Hf3TiIn2C2 (P3m1) / PBEsol / ρ$_{ph}$(300 K) along the most conductive axis 8.88 micro-ohm cm / ratio of the largest to the smallest principal resistivity 5.36 / phonon contribution to the electrical resistivity at 77 K (Ziman formula) 1.70 micro-ohm cm / temperature coefficient of the phonon-limited resistivity at 300 K 0.393 % per K / τ$_{Drude}$(300 K) 26.9 fs / PBEsol plasma energy 3.86 eV
C49 zirconium disilicide, spin-orbit: if heavy / r2SCAN / ρ$_{ph}$(300 K) along the most conductive axis 12.50 micro-ohm cm / ratio of the largest to the smallest principal resistivity 2.79 / phonon-limited resistivity at 77 K from the Ziman formula (r2SCAN, including any spin-orbit correction) 1.39 micro-ohm cm / temperature coefficient of the phonon-limited resistivity at 300 K (r2SCAN, with any spin-orbit correction) 0.411 % per K / electron Drude lifetime τ$_D$ at T = 300 K from r2SCAN, with spin–orbit correction if any 20.5 fs / plasma energy ħω_p calculated with r2SCAN, including any SOC shift 3.74 eV
Al$_2$Ca$_2$SrGe$_2$ (Immm) / r2SCAN / ρ$_{ph}$(300 K) along the most conductive axis 27.26 micro-ohm cm / ratio of the largest to the smallest principal resistivity 13.16 / Ziman resistivity ρ$_e$-ph at T = 77 K (r²SCAN) 6.53 micro-ohm cm / r2SCAN relative temperature coefficient of the electron-phonon resistivity, d(ln ρ)/dT, at 300 K 0.369 % per K / r2SCAN Drude scattering time τ at 300 K 16.2 fs / r2SCAN plasma frequency 2.58 eV